Simulation summary

* orthorhombic Ir$_3$YSi$_2$ (Imma): r²SCAN shear modulus 114.7 GPa, Young's modulus 293 GPa
* Co2O3 (Fddd): r2SCAN+U shear modulus 121.5 GPa, Young's modulus 301 GPa
* CoCuAl6 (Pmc21): r²SCAN shear modulus 69 GPa, Young's modulus 172 GPa
* monoclinic Mn$_5$KO$_{10}$ (P2$_1$/c): r2SCAN+U shear modulus 21.5 GPa, Young's modulus 54 GPa
* LiHfSn (P63/mmc): r²SCAN shear modulus 67 GPa, Young's modulus 160 GPa
* aragonite CaCO3 (Pnma): r²SCAN shear modulus 39 GPa, Young's modulus 99 GPa [lab value: shear modulus = 39 GPa (aragonite), Young's modulus = 92.6 GPa (aragonite)]
* orthorhombic FeTiH (Pmma), treated as non-magnetic: r²SCAN shear modulus 93 GPa, Young's modulus 241 GPa
* rhombohedral Nb$_4$YN$_3$ (R$\bar{3}$m): r²SCAN shear modulus 96.6 GPa, Young's modulus 255 GPa
* monoclinic IrOsYbB$_2$ (C2/c): r²SCAN shear modulus 57 GPa, Young's modulus 156 GPa
* rhombohedral Bi$_3$Cd$_4$K (R$\bar{3}$m): r²SCAN shear modulus 11 GPa, Young's modulus 29 GPa
* rhombohedral AuBa$_2$As (R$\bar{3}$m), treated as non-magnetic: r2SCAN+rVV10 shear modulus 15 GPa, Young's modulus 38 GPa
* tetragonal BiTlMg (P4/nmm): r2SCAN+rVV10 shear modulus 7.4 GPa, Young's modulus 20.4 GPa